DFT results

r2SCAN gives cubic silver cadmium oxide Ag3CdO4(111) (space group Pm-3n) (remark: perhaps lowered by a distortion) a surface energy γ of 0.78 J/m^2.

DD-RSH-CAM predicts that a neutral Al-on-In antisite (site 2 of 2) in In3AlSb4 (space group Amm2) (32-atom cell) has a calculated maximum gap around the Fermi energy of 0.590 eV and a calculated E_gap (HOMO-LUMO) of 0.590 eV.

r2SCAN predicts that recoil-free γ-ray resonance absorption by tin-119 in hexagonal Zr5InSn3 intermetallic (space group P6_3/mcm) has a δ(Sn) relative to CaSnO3 or SnO2 of 1.69 mm/s, a quadrupole splitting ΔE_Q of Sn of 0.59 mm/s, an electric field gradient V_zz at Sn of -6.40 ×10²¹ V/m² and an asymmetry parameter of the electric field gradient at Sn of 0.83.

r2SCAN gives tetragonal HfNbAl2 intermetallic (space group P4/mmm) an absorption cross section per particle volume (C_abs/V) for a small sphere immersed in water, 400 to 700 nm of 16 μm²/μm³ and an absorption cross section per particle volume (C_abs/V) for a small sphere immersed in water, 700 to 1350 nm of 5.4 μm²/μm³.

r2SCAN + spin-orbit coupling predicts that electrons as charge carriers in hexagonal holmium gold germanide HoAuGe (space group P6_3mc) (remark: The undoped crystal's own electrons and holes change the coefficient by 10 μV/K or more up to 10²¹ per cm³ at 300 K, up to 10²¹ at 600 K and up to 10²¹ at 900 K, and the second set's often at heavier doping and lower temperature too. Those values hang on the overlap, and on giving electrons and holes the same relaxation time. r2SCAN can close a real gap. In the DFT code and without spin-orbit coupling, HSE06 gives these bands no gap) has a maximum PF/τ at 300 K of 24 ×10¹⁰ W/(m K² s), a maximum PF/τ at 600 K of 40 ×10¹⁰ W/(m K² s) and a maximum PF/τ at 900 K of 40 ×10¹⁰ W/(m K² s).

r2SCAN+rVV10 with HSE06 band edges predicts that a tellurium monovacancy (VTe) in orthorhombic Te2SO7 (space group Pmn2_1) (remark: further charges may be stable; The perfect crystal gains by a distortion that a defect or a carrier set off in another calculation, so it is probably unstable at 0 K, and these numbers are for the undistorted form) has a ZPL position for electron capture by a center of charge -3 of 2.68 eV, a lattice relaxation energy for electron capture by the -3 charge state of 1.48 eV, an average phonon energy for electron capture in charge state -3 of 57 meV, a configuration-coordinate crossing-point barrier for electron capture by the -3 charge state of 0.24 eV, a photoluminescence peak energy for radiative recombination of a conduction-band electron with the defect in charge state -3 of 1.20 eV and a FWHM at 300 K of the luminescence from electron capture by a centre of charge -3 of 0.76 eV.

r2SCAN+U shifted to the HSE06 gap gives monoclinic MgMnP2O7 (space group C2) a refractive index at 589 nm at 21° to the c axis of 1.66, a refractive index at 589 nm in a direction 34° from the a axis of 1.67 and a refractive index for 589 nm light polarised parallel to the b-axis of 1.68.

r2SCAN+U+rVV10 gives hexagonal francium vanadium bromide FrVBr3 (space group P6_3/mmc) an electron density-of-states effective mass of 4.5 mₑ, a N_c at 300 K of 2.4e+20 per cm³, a gap to the next-higher conduction band in the same spin channel of 0.00 eV, a hole effective mass of 9.0 mₑ, a density-of-states mass m_d* for holes of 14 mₑ and an effective density of states in the valence band at 300 K of 1.3e+21 per cm³.

PBEsol gives monoclinic CuGeO3 (space group P2_1/c) a largest local spin magnetic moment μ_spin of 0.629 μB.

PBEsol + spin-orbit coupling predicts that epsilon-Cu3Sn (space group Pmmn) has an electron-phonon coupling parameter λ_ep of 0.27, a relative contribution of the three lowest phonon branches to λ of 28 %, a superconducting transition temperature of 0.00 K, an anisotropic superconducting transition temperature of 0.00 K, a Sommerfeld constant γ including the electron-phonon factor (1 + λ) of 3.1 mJ/(K² mol of formula units) and a sum of the spin-up and spin-down DOS at the Fermi energy of 0.26 per eV per atom. Experimentally, Cu3Sn (phase not stated) has a superconducting temperature of 1.31 K.

r2SCAN gives Y6RuO12 (space group R-3) (at 600 K) a frequency below which phonons contribute 50% of κ_L in 100 nm grains of 69 1/cm and a frequency below which phonons contribute 90% of κ_L in 100 nm grains of 288 1/cm.

r2SCAN gives Mn3Zn5 (space group Cmmm) a logarithmic volume derivative of the magnetic moment of 0.63 and a bulk modulus of elasticity of 91.3 GPa.